Q: What does r2SCAN+rVV10 give for cubic BeTe(100) covered by cubic TiN(100) (remark: this method failed a lab check: work of separation)?
A: The work of separation is 1.17 J/m².

Q: What does r2SCAN+rVV10 give for cubic SrO(100) covered by tetragonal YSi2(001), lattice match 2 (remark: this method failed a lab check: work of separation)?
A: The work of separation is 1.00 J/m².

Q: What does r2SCAN+rVV10 give for Ru(0001) bonded to Al2SiO5(101) (remark: this method failed a lab check: a work of adhesion's change between two substrates)?
A: The work of separation is 1.15 J/m², the work of adhesion (at most twice the metal's surface energy) is 1.15 J/m² and the contact angle is 130 degrees.

Q: What does r2SCAN+rVV10 give for cubic ZnTe(111)B covered by rhombohedral Bi2Te2Se(0001)?
A: The work of separation is 0.35 J/m² and the shortest distance across is 2.57 Å.

Task: estimate the r2SCAN+rVV10 result for monoclinic ZnSiO3(110) covered by tetragonal Hf3Si2(100) (remark: this method failed a lab check: work of separation).
Answer: work of separation 2.29 J/m²

Task: estimate the r2SCAN+rVV10 result for I-42d AgAlTe2(110) on P4/nmm BiOF(001).
Answer: work of separation 0.51 J/m², shortest distance across 1.72 Å and interface dipole 1.17 eV

Task: estimate the r2SCAN+rVV10 result for cubic Al(111) covered by hexagonal FeSn(0001).
Answer: work of separation 2.75 J/m², shortest distance across 2.41 Å and contact potential 0.588 eV

Task: estimate the r2SCAN+rVV10 result for Bi(0001) on MgCO3(10−14) (calcite structure) (remark: this method failed a lab check: a work of adhesion's change between two substrates).
Answer: work of separation 0.260 J/m², work of adhesion (at most twice the metal's surface energy) 0.261 J/m² and contact angle 99.3 degrees